Simulation summary

According to HSE12s+SOC, In₂GaBi₃ in Cm has a cell volume of 348.8 Å³, a number of formula units Z of 2 and a volume per atom of 29.07 Å³.
At the r2SCAN+rVV10 level, Tl₂ReF₆ in Fm3̄m shows a cell volume of 613.1 Å³ and a number of atoms in the cell of 36.
At the r²SCAN level, Y2AgIn3 in Pmm2 shows a cell volume of 146.3 Å³, a number of atoms in the cell of 6 and a volume per atom of 24.38 Å³.
According to PBE, K2Mg2BiSb in P4mm has a cell volume of 201.0 Å³ and a number of atoms in the cell of 6.